Calculations on InTe5 (No. 8) with r2SCAN+rVV10 yield a shear modulus of 5.1 GPa, a Young's modulus of 14.6 GPa, a ν of 0.44, a mass density of 6.66 g/cm3, a B of 38.6 GPa and a universal elastic anisotropy (AU) of 2.1.

With r2SCAN+rVV10, we obtain for In2Pt2Sc (No. 59) a shear modulus of 38 GPa and a Young's modulus of 105 GPa.